Calculated properties

Formula, Symmetry, Method, Result
Rb3BiPu3Se8, C2/m, r2SCAN+rVV10, theoretical insulating-spin bandgap 2.57 eV
LaCuGe2, Cmcm, r²SCAN, theoretical band gap 0.00 eV